| Crystal | Symmetry | System | Method | Result | experiment |
|---|---|---|---|---|---|
| α-B | R-3m, #166 | -1% biaxial strain in the (0001) plane | r²SCAN0 | calculated minimum direct energy gap 2.872 eV | B (amorphous): smallest direct gap 1.38 eV (film, from spectral dependence of imaginary permittivity, optical constants) |
| triclinic WKB3O8 | P1, #1 | - | r²SCAN | ρ_calc 3.62 g/cm^3; formation energy ΔEcp relative to the most competing phases 75 meV/atom; E_coh 6.29 eV/atom | - |
| cubic CdNi2Ti | Fm-3m, #225 | - | r²SCAN | ΔEf -0.19 eV/atom | - |
| monoclinic BiSbS3 | Cc, #9 | - | PET-MAD-S 1.6 (machine-learned potential) | mean atomic volume 28.9 Å^3/atom | - |